DFT results

At the DFT (PBEsol) level, PbHgBeSe₄ in Ama2, #40 shows a cell volume of 720.4 Å³ and a number of atoms in the cell of 28.

At the PET-OMat-S (machine-learned potential) level, SnCdSb₂ in Fdd2, #43 shows a cell volume of 1162 Å³, a number of formula units Z of 8 and a volume per atom of 36.31 Å³.

According to r2SCAN meta-GGA, cinnabar-type HgSe has a cell volume (6 atoms) of 167.0 Å³.

According to HSEsol, Mg₃CaSe₄ in Cm, #8 has a cell volume of 444.7 Å³, a number of formula units Z of 2 and a volume per atom of 27.79 Å³.

According to DFT (PBE), Ru₆Ta₅Ti in P2/m, #10 has a cell volume of 189.1 Å³ and a number of formula units Z of 1.

At the DFT (PBEsol) level, SnZrHfSiO₈ in Pmmm, #47 shows a cell volume of 137.2 Å³, a number of formula units Z of 1 and a volume per atom of 11.43 Å³.

According to r2SCAN meta-GGA, Pt₃Zn₂O₈ in R3m, #160 has a cell volume (hexagonal axes, 39 atoms) of 484.0 Å³.

At the r2SCAN meta-GGA level, MgSiAs₂ in C222, #21 shows a cell volume (24 atoms) of 559.9 Å³.

According to r2SCAN meta-GGA, BaLiP in P4/nmm, #129 has a cell volume (Z = 2) of 147.5 Å³ and a volume per atom of 24.58 Å³.

According to N12-SX, In₃AgAs₂Se₂ in P4̄m2, #115 has a cell volume (Z = 1) of 226.6 Å³.

According to rigid-ion Morse (force field), TiZrNi₂O₆ in R3, #146 has a cell volume (hexagonal axes) of 331.4 Å³ and a number of atoms in the cell of 30.

According to PET-OMAD-S (machine-learned potential), AgPtMo₂ in Pmm2, #25 has a cell volume of 60.92 Å³, a number of atoms in the cell of 4 and a volume per atom of 15.23 Å³.

At the DFT (PBEsol) level, MgLa2GeO6 in R-3 shows a cell volume (hexagonal axes) of 348.5 Å³, a number of atoms in the cell of 30 and a volume per atom of 11.62 Å³.

According to DFT (PBE), Si₇C₃ in R3m, #160 has a cell volume (hexagonal axes, 30 atoms) of 404.7 Å³.

According to r2SCAN meta-GGA, B₆PBi₃Sb₂ in P3m1, #156 has a cell volume (Z = 1) of 219.2 Å³.

According to r2SCAN+rVV10, TbLiTe₂ in P3̄m1, #164 has a cell volume (4 atoms) of 113.4 Å³.

At the PET-OMat-S (machine-learned potential) level, Al₈Ni₃Co in Pm3̄m, #221 shows a cell volume of 182.3 Å³ and a number of atoms in the cell of 12.

According to r2SCAN meta-GGA, AlRu₄Nb₃ in P4/mmm, #123 has a cell volume (Z = 1) of 121.8 Å³.

At the r2SCAN+rVV10 level, Se₂S in P2₁, #4 shows a cell volume (6 atoms) of 160.6 Å³.

At the r2SCAN meta-GGA level, Lu₆Ba₄O₁₃ in Iba2, #45 shows a cell volume of 1524 Å³ and a number of atoms in the cell of 92.

According to DFT (PBE), HgZnSeTe in Cm has a cell volume of 480.2 Å³ and a number of atoms in the cell of 16.

At the MACE-MPA-0 (machine-learned potential) level, IrCo₃Ti₂ in R3̄m, #166 shows a cell volume (hexagonal axes) of 239.1 Å³, a number of atoms in the cell of 18 and a volume per atom of 13.28 Å³.

According to DFT (PBEsol), Ti₃N₄ in Pnma, #62 has a cell volume of 273.2 Å³ and a number of formula units Z of 4.

According to optB86b-vdW+U, SnCoGd₃ in Pm3̄m, #221 has a cell volume of 134.1 Å³ and a number of atoms in the cell of 5.